* Ag2CdSiTeSe3 (space group Cm), Ag vacancy, in the growth that favours it most: r²SCAN+rVV10 with HSE06 band edges defect formation energy of the 0 charge state for EF at the valence band edge 0.44 eV, defect formation energy of the -1 charge state for EF at the valence band edge 0.54 eV
* CN (space group Pnnm, orthorhombic): PBEsol+D3 computed bandgap 3.7 eV
* film of rhombohedral magnesium titanate (01-12) on monoclinic HZO(10-2) [ferroelectric hafnia (210)]: r²SCAN+rVV10 with HSE06 band edges band offset VBM(MgTiO3) − VBM(HfZrO4) -0.25 eV, band offset CBM(MgTiO3) − CBM(HfZrO4) -0.70 eV
* Pd2Cu9Au (space group P4/mmm, tetragonal): r2SCAN computed bandgap 0.0 eV